Calculated properties

crystal; space group; system; functional; result
Co4InO8; F-43m; (001) surface, 4.1 Å film; PBEsol+DMFT; electronic heat capacity coefficient γ 88.75 mJ/(mol K²)
SrAu6In4; P-6, No. 174; -; DFT (r2SCAN); "energy above hull 34 meV/atom; cohesive energy 3.30 eV/atom; states at Fermi level 0.40 per eV per atom; unenhanced Sommerfeld coefficient 10.4 mJ/(mol K²); density 11.82 g/cm³; formation energy with spin-orbit coupling -0.404 eV/atom"